formula  space group  theory  result
SrPb2GeTe4  P2/m  r2SCAN+rVV10 shifted to the HSE06 gap  refractive index at 589 nm (at 26° from c) 5.34; refractive index at 589 nm (at 45° from a) 5.96; refractive index at 589 nm (along b) 6.12
C10H13N3O7  P21  r2SCAN+rVV10 shifted to the HSE06 gap  refractive index at 589 nm (along b) 1.58; refractive index at 589 nm (at 32° from a) 1.65; refractive index at 589 nm (at 25° from c) 1.85
Fe2AgCsI8  P-3  r2SCAN+U+rVV10 shifted to the HSE06 gap  refractive index at 589 nm (across c) 3.18; refractive index at 589 nm (along c) 2.93
InHoBa2S5  Cmc2_1  r2SCAN+rVV10 shifted to the HSE06 gap  refractive index at 589 nm (along a) 2.46; refractive index at 589 nm (along b) 2.41; refractive index at 589 nm (along c) 2.44